Simulation summary

| crystal | symmetry | functional | phonon cutoff frequency from r2SCAN [cm-1] | lowest cell-doubling phonon frequency (r2SCAN, negative if imaginary) [cm-1] | upper-to-lower edge frequency ratio of the lowest phonon band gap (r2SCAN, 1 if no gap) | r2SCAN rms vibrational amplitude of Ni per Cartesian direction at 0 K [Å] | centroid of the Ni-projected phonon DOS calculated with r2SCAN [cm-1] | r²SCAN average force constant of nickel [N/m] |
|---|---|---|---|---|---|---|---|---|
| Pr2MgNiO6 | P21/m | r2SCAN, harmonic | 733 | 53 | 1.02 | 0.0331 | 344 | 500 |